{"compound": "BiSc3O6", "space_group": "R3, No. 146", "system": "non-spin-polarized", "method": "r2SCAN+rVV10", "density [g/cm³]": 5.83, "cohesive energy [eV/atom]": 6.44}
{"compound": "Ni9CuSn2", "space_group": "P4/mmm, No. 123", "method": "r²SCAN", "remark": "metallic, and in good metals electrons carry most of the heat", "bulk over shear modulus": 2.47, "longitudinal sound speed [km/s]": 5.53, "transverse sound speed [km/s]": 2.84, "mean sound speed [km/s]": 3.18, "Debye temperature [K]": 414, "minimum lattice thermal conductivity [W/(m K)]": 1.2}
{"compound": "Sc5PdPt2", "space_group": "Pbam, No. 55", "method": "r²SCAN", "unscreened plasma energy of free electrons [eV]": 2.47, "least unscreened plasma energy over polarisations [eV]": 2.15, "lowest plasmon [eV]": 12.00, "plasmonic quality −ε1/ε2 at 633 nm": 0.19, "sunlight absorbed by an opaque piece [%]": 46, "daylight through a 10 nm film [%]": 37}
{"compound": "1T-HfTe2", "system": "under an applied pressure of 0.5 GPa", "method": "HSE06+D3(BJ)", "remark": "without LO-TO splitting", "top optical phonon [cm⁻¹]": 201}
{"compound": "Ag2CuRhCl6", "space_group": "P1, No. 1", "method": "HSE", "calculated least direct gap [eV]": 2.45, "calculated band gap with spin-orbit coupling [eV]": 2.21}
{"compound": "Ca2SiSe4", "space_group": "Pnma, No. 62", "system": "F at the Se position, crystallographic site 4c, frac. coords. [0.41, 0.25, 0.25]", "method": "r2SCAN+rVV10 with HSE06 band edges", "remark": "further charges may be stable", "transition level above valence band (+1/-1) [eV]": 2.01, "transition level below conduction band (+1/-1) [eV]": 1.45}
{"compound": "Li4OBrI", "space_group": "I4mm, No. 107", "method": "MACE-MPA-0 (machine-learned potential)", "bulk modulus [GPa]": 21}
{"compound": "RaBeSiO4", "space_group": "Cm, No. 8", "method": "r²SCAN", "distance to the next valence band [eV]": 0.04}